Calculated properties

Crystal, Space group, Theory, Result
Au5Zn2Ga2, C2/m, r²SCAN, field gradient Vzz (Zn) 3.49 ×10²¹ V/m²; field gradient's asymmetry (Zn) 0.97; quadrupole coupling size (Zn) 10.3 MHz; highest NQR line (Zn) 2.74 MHz; field gradient Vzz (Ga) -4.36 ×10²¹ V/m²; field gradient's asymmetry (Ga) 0.18
Ca2CuN, Cmcm, r²SCAN, field gradient Vzz (Cu) -3.34 ×10²¹ V/m²; field gradient's asymmetry (Cu) 0.83; quadrupole coupling size (Cu) 17.8 MHz; highest NQR line (Cu) 9.84 MHz; field gradient Vzz (N) -0.92 ×10²¹ V/m²; field gradient's asymmetry (N) 0.52
Ti₃N, "R3̄c, rhombohedral", r²SCAN, field gradient Vzz (Ti) -5.90 ×10²¹ V/m²; field gradient's asymmetry (Ti) 0.20; quadrupole coupling size (Ti) 35.3 MHz; highest NQR line (Ti) 7.53 MHz; field gradient Vzz (N) -0.31 ×10²¹ V/m²; field gradient's asymmetry (N) 0.00
Au₃Ir₂Hf₃, "P6̄2m, hexagonal", r²SCAN, field gradient Vzz (Hf) 23.2 ×10²¹ V/m²; field gradient's asymmetry (Hf) 0.27; quadrupole coupling size (Hf) 1889 MHz; highest NQR line (Hf) 402 MHz